{"compound": "rhombohedral Pd2 Pr3 Rh7", "space_group": "R-3m, #166", "method": "DFT-r2SCAN", "ratio of the second-greatest to the greatest of the three principal plasma energies": 1, "share of sunlight that a flat surface absorbs [%]": 34, "transmittance of daylight through a film 10 nm thick [%]": 20, "plasmonic quality −ε1/ε2 at 633 nm": 0.36, "reflectance at 633 nm [%]": 65, "contrast of the reflectance between polarisations at 633 nm [points]": 10}